Simulation summary

Q: What does DFT (PBE) give for ZrWO5 (zirconium tungsten oxide) [Amm2, No. 38]?
A: The cell volume V is 204.0 Å³ and the number of formula units Z is 2.

Q: What does r2SCANh give for niobium iron antimonide [F-43m, No. 216]?
A: The cell volume V is 205.2 Å³ and the number of atoms in the cell is 12.

Task: estimate the r2SCAN+rVV10 result for Cd2PSbSr [P2_1/m, No. 11].
Answer: cell volume V (10 atoms) 267.9 Å³ and volume per atom 26.79 Å³

Task: estimate the r2SCAN+rVV10 result for Ag2Al2STe3 [C2, No. 5].
Answer: cell volume V (16 atoms) 441.8 Å³

Task: estimate the DFT-LDA result for C2Ge2NbSi3 [P3m1, No. 156].
Answer: cell volume V (8 atoms) 116.1 Å³

Task: estimate the SCAN result for CuPt-ordered AlAs2Ga.
Answer: cell volume V (hexagonal axes) 274.0 Å³ and number of formula units Z 3

Q: What does r2SCAN meta-GGA give for Cu7Au3 intermetallic [C2/m, No. 12]?
A: The cell volume V (Z = 2) is 266.8 Å³ and the volume per atom is 13.34 Å³.

Q: What does DFT (PBE) give for MoCoP [Pnma]?
A: The cell volume V is 145.7 Å³, the number of atoms in the cell is 12 and the volume per atom is 12.14 Å³.